Calculated properties

harmonic phonons in HSE06 (with PBEsol+U's Born charges) run on Ca3Mo2O7 (No. 36) finished: HSE06 mean phonon frequency ⟨ω⟩ = 332 1/cm, ZPE (HSE06) = 61.8 meV per atom, phonon ω_min over cell-doubling q (HSE06, < 0 if imaginary) = 57 1/cm, highest phonon wavenumber from the HSE06 hybrid functional = 748 1/cm, HSE06 rms displacement of O along one axis at 0 K = 0.057 Å, O mean force constant ⟨F⟩ from HSE06 = 184 N/m
r2SCAN shifted to the HSE06 gap run on Bi2Cu2ZrO4Se2 (No. 139) finished: n_∞ = 3.16, optical permittivity ε_opt = 9.98, 589 nm refractive index = 3.88, zero-frequency electronic birefringence Δn(0) = 0.002, optical birefringence at 589 nm = 0.017, optical absorption edge at 1 μm⁻¹ (direct transitions only) = 1.51 eV